Calculated properties

cubic lutetium dihydride by PET-OMAD-S (machine-learned potential) -> unit-cell volume (12 atoms) 122.8 Å³, volume per atom 10.23 Å³
MoCo4Pt (F-43m, No. 216) by LDA -> unit-cell volume (24 atoms) 270.6 Å³
SnPtO4 (Cmmm) by rev-vdW-DF2 -> unit-cell volume (12 atoms) 141.1 Å³
Ir4Ni5 (I4/mmm) by HSEsol -> unit-cell volume (18 atoms) 213.3 Å³, volume per atom 11.85 Å³
Ba4CuAuO4Cl2 (C2/m) by HSE06 -> unit-cell volume (24 atoms) 613.8 Å³
YFeIrSi2 (I-4m2, No. 119) by r²SCAN -> unit-cell volume 158.0 Å³, number of formula units Z 2, volume per atom 15.80 Å³
Cd4S2SeTe (P4mm, No. 99) by rev-vdW-DF2 -> unit-cell volume 186.7 Å³, number of formula units Z 1, volume per atom 23.34 Å³
4H-gallium selenide by PET-OMAD-S+D3(BJ) (machine-learned potential) -> unit-cell volume (16 atoms) 366.1 Å³, volume per atom 22.88 Å³
Hf2TiSnC4 (P3m1, No. 156) by optB88-vdW -> unit-cell volume 121.7 Å³, number of formula units Z 1
SnSi3O8 (Immm, No. 71) by r²SCAN -> unit-cell volume 212.5 Å³, number of formula units Z 2
MgGe2O5 (Pbam, No. 55) by HSE06 -> unit-cell volume (Z = 4) 321.6 Å³
LiMoO2 (Fd-3m) by r²SCAN+U+rVV10 -> unit-cell volume (64 atoms) 680.3 Å³
AgPS3 (C2/m, No. 12) by GGA-PBEsol -> unit-cell volume (Z = 4) 415.4 Å³, volume per atom 20.77 Å³
LiInS2 (lithium thioindate) (Pm, No. 6) by r²SCAN -> unit-cell volume (Z = 8) 728.6 Å³
La2PtS (R-3m, No. 166) by rev-vdW-DF2 -> unit-cell volume (hexagonal axes, Z = 3) 326.1 Å³
Cs2HfCl5I (I4mm) by GGA-PBEsol -> unit-cell volume (18 atoms) 601.5 Å³
Ba3Fe2O7 (Cmcm, No. 63) by HSE06 -> unit-cell volume (48 atoms) 661.9 Å³
InAl5N6 (Pm) by PET-MAD-S 1.6 (machine-learned potential) -> unit-cell volume (12 atoms) 134.8 Å³
BaSeS (Cmcm) by rev-vdW-DF2 -> unit-cell volume 359.9 Å³, number of atoms in the cell 12
BaMgTe2 (Pnma) by GGA-PBEsol -> unit-cell volume 567.1 Å³, number of formula units Z 4, volume per atom 35.45 Å³
KNiBO3 (P2_13, No. 198) by r²SCAN+U -> unit-cell volume 315.1 Å³, number of formula units Z 4
Mg2SiGeO6 (Cm, No. 8) by GGA-PBE -> unit-cell volume 218.6 Å³, number of formula units Z 2
Os2Si (Pnma) by r²SCAN -> unit-cell volume 160.0 Å³, number of formula units Z 4
Zr3N2 (R-3m) by PET-OMat-S (machine-learned potential) -> unit-cell volume (hexagonal axes, Z = 3) 219.3 Å³
SnGe (P-6m2, No. 187) by GFN1-xTB (tight binding) -> unit-cell volume 113.4 Å³, number of formula units Z 2
SrPtGe3 (I4mm, No. 107) by GGA-PBEsol -> unit-cell volume 202.4 Å³, number of atoms in the cell 10
K2Au2TiTe4 (C222, No. 21) by HSE06 -> unit-cell volume (18 atoms) 565.0 Å³, volume per atom 31.39 Å³
Cs3MnSiO5 (Pmc21) by r²SCAN+U -> unit-cell volume (20 atoms) 432.4 Å³
Mn2Os7 (P-3m1, No. 164) by r²SCAN -> unit-cell volume (9 atoms) 124.5 Å³, volume per atom 13.83 Å³
VPtAl (P63/mmc) by LAK -> unit-cell volume (6 atoms) 91.52 Å³
Sc7HfW12O48 (P1) by r²SCAN -> unit-cell volume (Z = 1) 1259 Å³
fluorite-type barium fluoride by GGA-PBE -> unit-cell volume 243.7 Å³, number of formula units Z 4